Crystal; Symmetry; Case; Functional; Volume per atom [Å3/atom]
SnNiCa; P4/nmm; uniaxial [001] strain of -2%; DFT (PBEsol); 21.6